When In0.5625Ga0.4375As/In0.125Al0.875As0.6875Sb0.3125 on InP(001) is calculated with HSE06 with spin–orbit coupling, the conduction band lineup (second layer measured from the first layer) is 0.885 eV, the valence band lineup (first layer measured from the second layer) is 0.0980 eV, the calculated energy gap of the first layer is 0.601 eV and the calculated energy gap of the second layer is 1.58 eV. When GaSb/In0.4375Ga0.5625As0.125Sb0.875 on GaSb(110) is calculated with HSE06 with spin–orbit coupling, the conduction band lineup (second layer measured from the first layer) is -0.212 eV and the calculated energy gap of the first layer is 0.593 eV. We ran a dielectric-dependent hybrid with spin–orbit coupling on the KNbO3/Pb0.5Ba0.5SnO3 interface (substrate: PrScO3(001)) (remark: this method failed a lab check: barrier for electrons) and found that its conduction band lineup (second layer measured from the first layer) is 0.215 eV. When In0.875Ga0.125As0.5625Sb0.4375/InAs0.4375Sb0.5625 on GaSb(001) is calculated with HSE06 with spin–orbit coupling (remark: a layer has next to no gap), the conduction band lineup (second layer measured from the first layer) is 0.055 eV, the valence band lineup (first layer measured from the second layer) is -0.137 eV, the calculated energy gap of the first layer is 0.098 eV and the calculated energy gap of the second layer is 0.017 eV. When the β-Ga2O3/β-Ga1.75Al0.25O3 interface (substrate: β-Ga2O3(010)) is calculated with a dielectric-dependent hybrid with spin–orbit coupling, the conduction band lineup (second layer measured from the first layer) is 0.221 eV, the calculated energy gap of the first layer is 5.04 eV and the calculated energy gap of the second layer is 5.24 eV. We ran HSE06 with spin–orbit coupling on Zn0.4375Cd0.5625Se/CdS on Zn0.4375Cd0.5625Se(001) and found that its conduction band lineup (second layer measured from the first layer) is -0.135 eV, its valence band lineup (first layer measured from the second layer) is 0.514 eV, its calculated energy gap of the first layer is 1.69 eV and its calculated energy gap of the second layer is 2.07 eV. We ran HSE06 with spin–orbit coupling on GaN/Al0.5Ga0.5N on GaN(10−10) and found that its conduction band lineup (second layer measured from the first layer) is 0.488 eV, its calculated energy gap of the first layer is 3.22 eV and its calculated energy gap of the second layer is 3.98 eV. When the In0.1875Al0.75Ga0.0625As/Al0.25Ga0.75As0.8125Sb0.1875 interface (substrate: GaAs(001)) is calculated with HSE06 with spin–orbit coupling, the conduction band lineup (second layer measured from the first layer) is 0.0488 eV, the valence band lineup (first layer measured from the second layer) is -0.521 eV, the calculated energy gap of the first layer is 1.84 eV and the calculated energy gap of the second layer is 1.37 eV. When In0.125Al0.4375Ga0.4375Sb/In0.4375Ga0.5625As0.75Sb0.25 on GaSb(001) is calculated with HSE06 with spin–orbit coupling, the conduction band lineup (second layer measured from the first layer) is -1.125 eV, the valence band lineup (first layer measured from the second layer) is 0.149 eV, the calculated energy gap of the first layer is 1.079 eV and the calculated energy gap of the second layer is 0.103 eV. When the Ga0.125Al0.875Sb/GaSb interface (substrate: GaSb(001)) is calculated with HSE06 with spin–orbit coupling, the conduction band lineup (second layer measured from the first layer) is -0.418 eV, the valence band lineup (first layer measured from the second layer) is -0.387 eV, the calculated energy gap of the first layer is 1.394 eV and the calculated energy gap of the second layer is 0.589 eV. When CdS/GaSb on CdS0.8125Te0.1875(110) is calculated with HSE06 with spin–orbit coupling (remark: this method failed a lab check: barrier for electrons), the conduction band lineup (second layer measured from the first layer) is 0.738 eV. When the In0.4375Ga0.5625As0.25Sb0.75/Ga0.9375In0.0625Sb interface (substrate: AlSb(110)) is calculated with HSE06 with spin–orbit coupling, the conduction band lineup (second layer measured from the first layer) is 0.247 eV, the valence band lineup (first layer measured from the second layer) is -0.079 eV, the calculated energy gap of the first layer is 0.240 eV and the calculated energy gap of the second layer is 0.408 eV.